When trigonal CaMnTeO$_{6}$ (#163) is calculated with r²SCAN+U, the band-gap shift per unit pressure is 21.9 meV/GPa, the calculated ∂E$_{g}$/∂(ln V) is -2.33 eV, the calculated logarithmic volume derivative of the minimum direct bandgap is -2.35 eV, the d ln μ/d ln V of the magnetic moment μ is 0.25 and the bulk modulus under hydrostatic loading is 106 GPa.
When triclinic C$_{36}$H$_{30}$N$_{4}$ (#2) is calculated with r²SCAN+rVV10, the band-gap shift per unit pressure is 94.2 meV/GPa, the calculated ∂E$_{g}$/∂(ln V) is -0.95 eV, the calculated logarithmic volume derivative of the minimum direct bandgap is -0.95 eV and the bulk modulus under hydrostatic loading is 10.0 GPa.
We ran DFT (r2SCAN) on hexagonal SrAs$_{2}$O$_{6}$ (#193) and found that its band-gap shift per unit pressure is 60.6 meV/GPa, its calculated ∂E$_{g}$/∂(ln V) is -7.09 eV, its calculated logarithmic volume derivative of the minimum direct bandgap is -8.03 eV and its bulk modulus under hydrostatic loading is 117 GPa.
We ran r²SCAN+U on tetragonal Ca$_{6}$VO$_{8}$ (#139) and found that its band-gap shift per unit pressure is -8.4 meV/GPa, its calculated ∂E$_{g}$/∂(ln V) is 0.98 eV, its calculated logarithmic volume derivative of the minimum direct bandgap is 0.68 eV, its d ln μ/d ln V of the magnetic moment μ is 0.17 and its bulk modulus under hydrostatic loading is 116 GPa.
We ran r²SCAN+rVV10 on monoclinic MgIBr (#12) and found that its band-gap shift per unit pressure is 109 meV/GPa, its calculated ∂E$_{g}$/∂(ln V) is -1.83 eV, its calculated logarithmic volume derivative of the minimum direct bandgap is -1.97 eV and its bulk modulus under hydrostatic loading is 16.9 GPa.
We ran r²SCAN+U on triclinic Zr$_{11}$VO$_{24}$ (#1) and found that its band-gap shift per unit pressure is -12.2 meV/GPa, its calculated ∂E$_{g}$/∂(ln V) is 2.44 eV and its bulk modulus under hydrostatic loading is 200 GPa.
When HfNI (R-3m) is calculated with r²SCAN+rVV10, the band-gap shift per unit pressure is -12.7 meV/GPa, the calculated ∂E$_{g}$/∂(ln V) is 0.54 eV, the calculated logarithmic volume derivative of the minimum direct bandgap is -0.57 eV and the bulk modulus under hydrostatic loading is 42.5 GPa.
We ran DFT (r2SCAN) on monoclinic AgPd$_{2}$F$_{6}$ (#12) and found that its band-gap shift per unit pressure is -37.2 meV/GPa, its calculated ∂E$_{g}$/∂(ln V) is 0.57 eV, its calculated logarithmic volume derivative of the minimum direct bandgap is 0.64 eV, its d ln μ/d ln V of the magnetic moment μ is 0.17 and its bulk modulus under hydrostatic loading is 15.4 GPa.